Computed values

When hole carriers in orthorhombic Ag₂GeS₃ [Cmc2₁] is calculated with r2SCAN + spin-orbit coupling (remark: The undoped crystal's own electrons and holes change the coefficient by 10 μV/K or more up to 10¹⁸ per cm³ at 900 K, and the second set's often at heavier doping and lower temperature too. Those values hang on the gap, and on giving electrons and holes the same relaxation time. r2SCAN usually makes a gap too narrow. HSE06 gives these bands a gap of 1.62 eV), the thermoelectric power at 600 K and a carrier density of 1e+18 cm⁻³ is 651 μV/K, the thermoelectric power at 600 K and a carrier density of 1e+19 cm⁻³ is 453 μV/K, the thermoelectric power at 600 K and a carrier density of 1e+20 cm⁻³ is 260 μV/K and the thermoelectric power at 600 K and a carrier density of 1e+21 cm⁻³ is 109 μV/K.
We ran r2SCAN + spin-orbit coupling on CB electrons in triclinic Cs₂LiNbS₄ [P1̄] and found that its thermoelectric power at 600 K and a carrier density of 1e+18 cm⁻³ is -715 μV/K, its thermoelectric power at 600 K and a carrier density of 1e+19 cm⁻³ is -517 μV/K, its thermoelectric power at 600 K and a carrier density of 1e+20 cm⁻³ is -321 μV/K and its thermoelectric power at 600 K and a carrier density of 1e+21 cm⁻³ is -139 μV/K.
We ran HSE06 + spin-orbit coupling on electrons in Rb2Be2Si2O7 [Pnn2] and found that its thermoelectric power at 600 K and a carrier density of 1e+18 cm⁻³ is -492 μV/K, its thermoelectric power at 600 K and a carrier density of 1e+19 cm⁻³ is -296 μV/K and its thermoelectric power at 600 K and a carrier density of 1e+20 cm⁻³ is -122 μV/K.
We ran r2SCAN + spin-orbit coupling on hole carriers in cubic pyrochlore Ca₂O₇Ta₂ and found that its thermoelectric power at 600 K and a carrier density of 1e+18 cm⁻³ is 783 μV/K, its thermoelectric power at 600 K and a carrier density of 1e+19 cm⁻³ is 585 μV/K, its thermoelectric power at 600 K and a carrier density of 1e+20 cm⁻³ is 387 μV/K and its thermoelectric power at 600 K and a carrier density of 1e+21 cm⁻³ is 195 μV/K.
When CB electrons in trigonal Au₃CsSe₂ [P3̄m1] is calculated with HSE06 + spin-orbit coupling, the thermoelectric power at 600 K and a carrier density of 1e+18 cm⁻³ is -610 μV/K, the thermoelectric power at 600 K and a carrier density of 1e+19 cm⁻³ is -413 μV/K, the thermoelectric power at 600 K and a carrier density of 1e+20 cm⁻³ is -224 μV/K and the thermoelectric power at 600 K and a carrier density of 1e+21 cm⁻³ is -88 μV/K.
We ran HSE06 + spin-orbit coupling on electrons in BaCaMgSbP [Cmc21] and found that its thermoelectric power at 600 K and a carrier density of 1e+18 cm⁻³ is -489 μV/K, its thermoelectric power at 600 K and a carrier density of 1e+19 cm⁻³ is -294 μV/K, its thermoelectric power at 600 K and a carrier density of 1e+20 cm⁻³ is -123 μV/K and its thermoelectric power at 600 K and a carrier density of 1e+21 cm⁻³ is -38 μV/K.
We ran r2SCAN + spin-orbit coupling on CB electrons in monoclinic AuO₈RbSe₂ [C2/m] and found that its thermoelectric power at 600 K and a carrier density of 1e+18 cm⁻³ is -756 μV/K, its thermoelectric power at 600 K and a carrier density of 1e+19 cm⁻³ is -557 μV/K, its thermoelectric power at 600 K and a carrier density of 1e+20 cm⁻³ is -358 μV/K and its thermoelectric power at 600 K and a carrier density of 1e+21 cm⁻³ is -152 μV/K.
When hole carriers in orthorhombic GeKNO [Pca2₁] is calculated with HSE06 + spin-orbit coupling, the thermoelectric power at 600 K and a carrier density of 1e+18 cm⁻³ is 744 μV/K, the thermoelectric power at 600 K and a carrier density of 1e+19 cm⁻³ is 546 μV/K, the thermoelectric power at 600 K and a carrier density of 1e+20 cm⁻³ is 349 μV/K and the thermoelectric power at 600 K and a carrier density of 1e+21 cm⁻³ is 169 μV/K.